First-principles data

According to r2SCAN+rVV10, monoclinic ZrVSe$_{4}$ (space group C2/m, no. 12) has an elastic constant (C46) of -6.3 GPa. According to r2SCAN+rVV10, C13H17ClN4O (space group P-1) has a volume of 10 Å³/atom. At the r²SCAN level, trigonal ordered In$_{0.5}$Al$_{0.5}$As (space group P3m1, no. 156) (-1% equibiaxial strain in (11$\bar{2}$0)) shows a lowest optical phonon at the zone centre (negative if imaginary) of 55.66 cm⁻¹. According to r²SCAN, TaPdPtNi (space group P4/mmm) (2 + 2 superlattice) has a reflectance at 589 nm of 55.22 %, a refractive index at 589 nm of 4.984, an extinction coefficient at 589 nm of 2.952, a refractive index at 193 nm of 1.309 and an extinction coefficient at 193 nm of 2.295.